DFT results

Within r2SCAN, YCuO3 [R-3c] is found to have a unit cell volume (hexagonal axes, Z = 6) of 318.3 Å³.